First-principles data

1. trigonal Sc₆B₈NF (No. 156): GGA-PBEsol unit-cell volume 169.3 Å³, number of atoms in the cell 16
2. TiIrRhAl (I-4m2): r2SCAN+SOC unit cell volume (Z = 2) 113.0 Å³
3. NbBr3F6 (P-1): r2SCAN+rVV10 unit cell volume (20 atoms) 402.8 Å³
4. monoclinic Sr₃Mg₂As₄ (No. 12): HSE unit cell volume (18 atoms) 478.3 Å³